According to r2SCAN+SOC, PtAu (space group Pmmn) has a unit-cell volume of 65.14 Å³ and a number of atoms in the cell of 4.
At the r²SCAN level, CaCl2F8 (space group P4/mcc) shows a unit-cell volume (22 atoms) of 345.0 Å³.
According to BEEF-vdW, Pd5InSb (space group P4/mmm) has a unit-cell volume of 127.3 Å³ and a number of formula units Z of 1.
At the PET-OMAD-S (machine-learned potential) level, Ta5Pb2C3 (space group R-3m) shows a unit-cell volume (hexagonal axes) of 448.6 Å³ and a number of formula units Z of 3.
At the r²SCAN level, cobalt digermanide (space group Cmce) shows a unit-cell volume of 338.9 Å³, a number of formula units Z of 8 and a volume per atom of 14.12 Å³.
At the WC level, NaCl-type mercury telluride shows a unit-cell volume of 217.9 Å³ and a number of atoms in the cell of 8.
According to r2SCANh, CuInSeS (space group I2_12_12_1) has a unit-cell volume of 364.5 Å³, a number of formula units Z of 4 and a volume per atom of 22.78 Å³.
According to r²SCAN, Zr3Co8Ga (space group R3m) has a unit-cell volume (hexagonal axes) of 486.0 Å³ and a number of formula units Z of 3.
At the optPBE-vdW level, Tl2SnH5F (space group I4mm) shows a unit-cell volume of 308.9 Å³ and a number of atoms in the cell of 18.
According to r²SCAN, CaTi2Al20 (space group Fd-3m) has a unit-cell volume (184 atoms) of 3113 Å³.
According to r²SCAN, Sc2CS (space group R3m) has a unit-cell volume (hexagonal axes) of 185.6 Å³, a number of formula units Z of 3 and a volume per atom of 15.47 Å³.
According to PBEsol, MnFe3 (space group I4/mmm) (remark: doubtful) has a unit-cell volume (Z = 2) of 82.30 Å³.
According to r2SCAN+D4, WTeSe (space group P-3m1) has a unit-cell volume (Z = 2) of 139.6 Å³.
According to r²SCAN, AlYAg2 (space group Fm-3m) has a unit-cell volume of 314.1 Å³ and a number of formula units Z of 4.
At the SevenNet-0 (machine-learned potential) level, In6Rh2Pt (space group P-3m1) shows a unit-cell volume (Z = 1) of 199.4 Å³ and a volume per atom of 22.16 Å³.
According to r²SCAN, Zr3Pd4Zn4 (space group Immm) has a unit-cell volume of 360.4 Å³ and a number of atoms in the cell of 22.